Computed values

formula, space group, functional, result
BaO₂Pd, "Pnma, #62", r2SCAN meta-GGA, unit cell volume (Z = 4) 301.1 Å³
LiO₆Ti₂Y, "R3, #146", DFT (PBEsol), "cell volume V (hexagonal axes, Z = 3) 324.0 Å³"
GaIn₂Lu₂N₅, "R-3m, #166", SevenNet-l3i5 (machine-learned potential), cell volume (hexagonal axes) 376.1 Å³; number of atoms in the cell 30
GaLa₃, "Cmcm, #63", DFT (PBE), unit cell volume 518.7 Å³; number of formula units Z 4
InPt₂Sc₃, "P4/mmm, #123", r²SCAN-L, unit cell volume 117.0 Å³; number of atoms in the cell 6
HfMoN₂, "P-6m2, #187", PET-OMAD-S (machine-learned potential), volume of the unit cell 42.10 Å³; number of atoms in the cell 4
In₃N₄Y, "Cmmm, #65", DFT (PBE), volume of the conventional unit cell 214.9 Å³; number of formula units Z 2
Ga4AlPN6, R3, DFT (PBEsol), "volume of the conventional unit cell (hexagonal axes, Z = 3) 403.2 Å³; volume per atom 11.20 Å³"
Au₂NiZn, "P4/mmm, #123", DFT (PBEsol), unit cell volume 57.51 Å³; number of formula units Z 1
As₈FeO₂₄Pb₃, "P-31m, #162", r²SCAN+U+rVV10, unit cell volume 432.7 Å³; number of formula units Z 1
Sr2TiPtO6, I4/m, r2SCAN meta-GGA, volume of the unit cell (20 atoms) 243.4 Å³; volume per atom 12.17 Å³
AlO₃Sn, "P-31m, #162", SevenNet-0 (machine-learned potential), unit cell volume (Z = 2) 142.8 Å³; volume per atom 14.28 Å³
Ba₄O₁₂Ta₂TiZn, "I4₁/amd, #141", r2SCAN meta-GGA, conventional cell volume (80 atoms) 1078 Å³
GdIn₃₁O₄₈, "R-3, #148", r²SCANh, volume of the conventional unit cell (hexagonal axes) 3132 Å³; number of atoms in the cell 240
Mg2GdAg, I4/mmm, LDA+U, unit cell volume 164.1 Å³; number of atoms in the cell 8
CoNiSi₂, "P2₁, #4", DFT (PBEsol), unit-cell volume 86.24 Å³; number of formula units Z 2; volume per atom 10.78 Å³